With PBEsol, we obtain for perovskite NaOsO$_3$ (remark: in its own antiferromagnetic order) a total magnetic moment of 0.00 μB/formula unit. Calculations on MnCoFe$_3$Ni$_3$ (I4mm, tetragonal) with HSE06 (remark: another spin order may be lower) yield a total magnetic moment of 17.16 μB/formula unit. Calculations on Tb$_2$Ir$_2$Ge (C2/c, monoclinic) with r2SCAN (remark: 4f moments left out) yield a total magnetic moment of 0.00 μB/formula unit. With r²SCAN+rVV10, we obtain for TlBF$_4$ (thallium(I) tetrafluoroborate) (Pnma, orthorhombic) a total magnetic moment of 0.00 μB/formula unit. With r²SCAN+U, we obtain for CoMnO$_2$ (Pna2$_1$, orthorhombic) a total magnetic moment of 2.0 μB/formula unit. Calculations on Hf2ZrNb (P4/mmm) with r2SCAN yield a total magnetic moment of 0.00 μB/formula unit. With r2SCAN, we obtain for Cu$_2$O(PO$_4$) (C2/c, monoclinic) a total magnetic moment of 1.00 μB/formula unit. With PBE, we obtain for YOs$_3$B$_2$ (P6/mmm, hexagonal) a total magnetic moment of 0.00 μB/formula unit. Calculations on Sc3Pt (P63/mmc) with r2SCAN yield a total magnetic moment of 0.00 μB/formula unit. Calculations on CoNiIr$_3$In$_2$ (Cm, monoclinic) with r2SCAN yield a total magnetic moment of 2.93 μB/formula unit. Calculations on Cd$_2$CoTeO$_6$ (P2$_1$/c, monoclinic) with r2SCAN yield a total magnetic moment of 0.00 μB/formula unit. Calculations on AlPO$_4$ (aluminium phosphate) (Cm, monoclinic) with r2SCAN yield a total magnetic moment of 0.00 μB/formula unit. Calculations on Y$_3$MgZn$_4$ (R$\bar{3}$m, rhombohedral) with r²SCAN+rVV10 yield a total magnetic moment of 0.00 μB/formula unit. Calculations on TbIrP (I4$_1$md, tetragonal) with r2SCAN (remark: 4f moments left out) yield a total magnetic moment of 0.00 μB/formula unit. With WC, we obtain for Ti2Ru (P-3m1) (remark: another spin order may be lower) a total magnetic moment of 0.73 μB/formula unit. With PBEsol, we obtain for Cd$_4$CoCu$_3$ (P4/mmm, tetragonal) (remark: another spin order may be lower) a total magnetic moment of 1.08 μB/formula unit. Calculations on Mg2Cu3Si-type Mn$_2$Co$_3$Ge with r2SCAN yield a total magnetic moment of 12.8 μB/formula unit. Calculations on VSn$_3$S$_5$Se$_3$ (Cm, monoclinic) with r2SCAN (remark: another spin order may be lower) yield a total magnetic moment of 1.01 μB/formula unit. Calculations on Na$_3$Pd$_2$O$_4$ (Cmcm, orthorhombic) with r2SCAN yield a total magnetic moment of 0.00 μB/formula unit. With PBEsol, we obtain for Mn$_7$PdN$_2$ (P4/mmm, tetragonal) (remark: not the ground state; doubtful) a total magnetic moment of 6.66 μB/formula unit. With r2SCAN, we obtain for Na$_2$LiAl$_{13}$Te$_{20}$ (P1, triclinic) a total magnetic moment of 0.00 μB/formula unit. Calculations on Co$_{12}$Ni (R$\bar{3}$, rhombohedral) with r2SCAN yield a total magnetic moment of 22.80 μB/formula unit. With r²SCAN+U, we obtain for CaVP$_2$O$_7$ (P$\bar{1}$, triclinic) a total magnetic moment of 0.00 μB/formula unit. Calculations on Rb$_3$La$_3$PaS$_8$ (R$\bar{3}$m, rhombohedral) with r²SCAN+rVV10 yield a total magnetic moment of 1.00 μB/formula unit.